{"compound": "Hf₃TiO₈", "space_group": "P1̄, No. 2", "method": "r2SCAN meta-GGA", "shear modulus μ [GPa]": 87.6, "elastic modulus [GPa]": 228, "Poisson's ratio (μ)": 0.30, "mass density [g/cm^3]": 8.84, "bulk modulus [GPa]": 178, "A^U": 1.0}
{"compound": "ZnScMo₃O₈", "space_group": "Cc, No. 9", "method": "r2SCAN+U", "shear modulus μ [GPa]": 48.7, "elastic modulus [GPa]": 132, "Poisson's ratio (μ)": 0.35, "mass density [g/cm^3]": 5.54, "bulk modulus [GPa]": 148, "A^U": 0.07}
{"compound": "RbSc₂Hf₅N₈", "space_group": "P6₃/mmc, No. 194", "method": "r2SCAN meta-GGA", "shear modulus μ [GPa]": 123, "elastic modulus [GPa]": 305}
{"compound": "Ca₂TiVO₆", "space_group": "C2/m, No. 12", "method": "r2SCAN+U", "shear modulus μ [GPa]": 93.4, "elastic modulus [GPa]": 241, "Poisson's ratio (μ)": 0.29, "mass density [g/cm^3]": 4.15, "bulk modulus [GPa]": 190, "A^U": 0.39}
{"compound": "LaYPt₂Ga₂", "space_group": "P3̄m1, No. 164", "method": "r2SCAN meta-GGA", "shear modulus μ [GPa]": 28.6, "elastic modulus [GPa]": 78.5, "Poisson's ratio (μ)": 0.37, "mass density [g/cm^3]": 9.87, "bulk modulus [GPa]": 92.5, "A^U": 0.65}
{"compound": "Sr₃Pt₄Ge₂", "space_group": "C2/m, No. 12", "method": "r2SCAN meta-GGA", "shear modulus μ [GPa]": 21.8, "elastic modulus [GPa]": 59.2, "Poisson's ratio (μ)": 0.36, "mass density [g/cm^3]": 9.40, "bulk modulus [GPa]": 69.0, "A^U": 1.2}
{"compound": "Bi2MnIrO8", "space_group": "Cmmm", "method": "r2SCAN+U", "shear modulus μ [GPa]": 64.7, "elastic modulus [GPa]": 166, "Poisson's ratio (μ)": 0.29, "mass density [g/cm^3]": 8.64, "bulk modulus [GPa]": 123, "A^U": 2.5}
{"compound": "NbO", "space_group": "Pm-3m", "method": "r2SCAN meta-GGA", "shear modulus μ [GPa]": 158, "elastic modulus [GPa]": 394, "Poisson's ratio (μ)": 0.25, "mass density [g/cm^3]": 7.23, "bulk modulus [GPa]": 260, "A^U": 0.48, "observed": "density 7.3 g/cm³ (cubic, theoretical density)"}